We ran vdW-DF-C09 on PtNi8 in I4/mmm (no spin) (remark: doubtful: it includes the strain energy of another functional's geometry) and found that its total energy relative to the FM-initialised calculation is 43.27 meV per Ni atom.